| crystal | space group | functional | unit-cell volume (hexagonal axes) [Å³] | number of formula units Z |
|---|---|---|---|---|
| Th$_2$GeP | No. 166 | PBEsol | 310.2 | 3 |